First-principles data

r²SCAN run on Pd5PtAu2 (space group Pbam) finished: unscreened intraband plasma energy = 5.29 eV, smallest principal value of unscreened ħω_p = 5.22 eV, −ε′/ε″ (633 nm) = 0.79, solar absorptance at zero transmittance = 27 %, visible light transmittance of a 10 nm film = 25 %, width of the photon-energy range with hyperbolic dispersion = 0.00 eV